orthorhombic V2Mo2Cr in Cmcm, no. 63 | DFT (r2SCAN) | ρλ product along the least favorable axis: 16.3 ×10⁻¹⁶ Ω m² | transport spin polarisation: -7 %
monoclinic Li2ZrSnSe4 in P2/m, no. 10 | DFT (r2SCAN) | ρλ product along the least favorable axis: 411 ×10⁻¹⁶ Ω m²
monoclinic MgCo3P2 in C2/m, no. 12 | DFT (r2SCAN) | ρλ product along the least favorable axis: 102 ×10⁻¹⁶ Ω m²
rhombohedral Y3Rh7Pd2 in R-3m, no. 166 | DFT (r2SCAN) | ρλ product along the least favorable axis: 19.2 ×10⁻¹⁶ Ω m²
monoclinic Cs3Ba2CeO6 in C2/m, no. 12 | DFT (r2SCAN) | ρλ product along the least favorable axis: 117 ×10⁻¹⁶ Ω m² | transport spin polarisation: -100 %
YCoIn4Ga in P4/mmm | DFT (r2SCAN) | ρλ product along the least favorable axis: 27.3 ×10⁻¹⁶ Ω m²
orthorhombic Cr5RuRh6 in Immm, no. 71 | DFT (r2SCAN) | ρλ product along the least favorable axis: 12.0 ×10⁻¹⁶ Ω m²
monoclinic AgTiTe3 in P2_1/m, no. 11 | r²SCAN+rVV10 | ρλ product along the least favorable axis: 59.1 ×10⁻¹⁶ Ω m²